Simulation summary

HSE06 run on Sn₂VMo₂Te₁₀ in P-3m1 finished: largest atomic spin magnetic moment = 1.982 Bohr magnetons
r²SCAN run on Ni_Ti at the C49-TiSi₂(021)/Si(110) interface, 1.19×10¹⁴ cm⁻² (remark: another sort of site lies lower; a nearly equal site gives another shift; the contact is strongly strained; an idealized interface; this method failed its lab check) finished: E_interface − E_bulk(C49-TiSi₂) of the dopant = -1.23 eV